PW91 run on BeZnS2 (P-4m2, tetragonal), +0.5% uniaxial strain along [100] finished: calculated smallest direct gap = 3.174 eV
PET-OMAD-S (machine-learned potential) run on ε-hafnium dihydride (remark: without LO-TO splitting) finished: highest zone-center phonon frequency = 1359 cm-1
vdW-DF-cx run on In4S3Te3 (Cm), -1% biaxial strain in the (100) plane finished: calculated band gap = 0.00 eV
r²SCAN run on Li2BeZnSb2 (I-42d) finished: formation energy = -0.39 eV/atom